DFT results

Crystal	Space group	Theory	Resistivity times mean free path along worst axis [×10⁻¹⁶ Ω m²]	Spin polarisation of current [%]
Sr3Fe2TiO9	P-3m1	r2SCAN+U	113	98